Compound  Symmetry  Method  Cell volume (Z = 2) [Å³]  Volume per atom [Å³]
Sr2MnHgO2Se2  Cm  HSE06  361.0  22.56